Calculated properties

| compound | symmetry | case | functional | remark | result |
|---|---|---|---|---|---|
| Ta2LiSbO8 | Cmmm, #65 | - | hybrid DFT (HSE06) | - | calculated band gap 4.1 eV |
| Al4Ga3ZnCa2 | P-4m2, #115 | Cu_Ga defect (4-fold site), 1 out of 12 | SevenNet-l3i5 (machine-learned potential) | - | substitution energy 0.1 eV |
| TlMoOF2 | Imma, #74 | ordered, space group C2/m | PET-OMat-S (machine-learned potential) | doubtful: it relaxed to a cell whose proportions differ from the given one's by over 8% | transverse speed of sound in a polycrystal 2.283 km/s; elastic Debye temperature 301.9 K |
| beta-Si3N4 | P63/m, #176 | O_N-B_Si complex | hybrid DFT (HSE06) | the host may rearrange around O_N(-1) | binding energy (positive if they attract) (B_Si(-1) + O_N(-1) → B_Si–O_N(-2)) -0.36 eV |
| AlCdRbF6 | Imma, #74 | - | DFT (r2SCAN) | - | field gradient Vzz (Rb) 1.20 ×10²¹ V/m²; field gradient's asymmetry (Rb) 0.11; quadrupole coupling size (Rb) 3.87 MHz; highest NQR line (Rb) 1.94 MHz; field gradient Vzz (Cd) 10.2 ×10²¹ V/m²; field gradient's asymmetry (Cd) 0.66 |
| Ti6SiTe2 | P-62m, #189 | - | DFT (r2SCAN) | - | states at the Fermi level 0.67 per eV per atom |
| TaON | C2/m | - | r²SCAN+rVV10 | - | bulk modulus 244 GPa |
| NiCa4O6 | R-3c, #167 | H_i defect | r²SCAN with HSE06 band edges | - | emission width at 300 K (hole capture at charge 0) 0.57 eV |
| MgMn2Fe2P4O16 | Pm, #6 | - | r²SCAN+U | - | volume 12 Å³/atom |
| AgGaSe2O8 | P-3, #147 | - | DFT (r2SCAN) | - | electron density of states mass 0.43 m_e; effective density of conduction states at 300 K 7.2e+18 per cm³; distance to the next conduction band 1.86 eV; hole mass 7.0 m_e; hole density of states mass 25 m_e; effective density of valence states at 300 K 3.2e+21 per cm³ |
| AgLaOTe | P4/nmm, #129 | F_O defect, in the growth regime where the defect forms most readily | r²SCAN with HSE06 band edges | - | formation energy with Fermi level at valence band top (charge +1) -0.67 eV |
| SnGe4 | Imma, #74 | - | v2-sregTM | - | density of states within about 0.4 eV of the Fermi level 0.056 states/eV per atom |